Simulation summary

hybrid DFT (HSE06) predicts that Co<sub>2</sub>Ir<sub>2</sub>Ni (#8) has a unit cell volume of 128.3 Å³, a number of atoms in the cell of 10 and a volume per atom of 12.83 Å³.
MACE-MPA-0 (machine-learned potential) predicts that diarsenic pentoxide (#43) has a cell volume V (Z = 8) of 943.3 Å³.
DFT (r2SCAN) gives Rb<sub>3</sub>Bi<sub>2</sub>Br<sub>9</sub> (#1) a cell volume (Z = 1) of 592.1 Å³.
OFR2 predicts that CePtSi (#109) has a cell volume V of 244.3 Å³ and a number of formula units Z of 4.
PBE+U gives K<sub>2</sub>In<sub>2</sub>Cr<sub>2</sub>O<sub>7</sub> (#164) a conventional cell volume (Z = 1) of 322.9 Å³.
r2SCAN+SOC gives BaMg3La2 (P4/mmm) a unit-cell volume (Z = 1) of 207.7 Å³.
DFT (r2SCAN) gives LaPbAlNbO6 (F-43m) a conventional cell volume of 483.5 Å³ and a number of atoms in the cell of 40.
MACE-MPA-0 (machine-learned potential) gives InBiO<sub>2</sub> (#99) a unit-cell volume of 78.11 Å³ and a number of atoms in the cell of 4.
MS-PBEl gives ScGa<sub>4</sub>N<sub>5</sub> (#119) a cell volume (20 atoms) of 243.4 Å³.
DFT (r2SCAN) gives Ag3US4 (No. 13) a cell volume V of 326.1 Å³ and a number of atoms in the cell of 16.
SevenNet-0+D3(BJ) (machine-learned potential) predicts that K<sub>2</sub>SrBe<sub>2</sub>F<sub>8</sub> (#166) has a conventional cell volume (hexagonal axes, 39 atoms) of 522.1 Å³ and a volume per atom of 13.39 Å³.
WC predicts that titanium monoarsenide (#225) has a unit cell volume of 134.3 Å³, a number of formula units Z of 4 and a volume per atom of 16.79 Å³.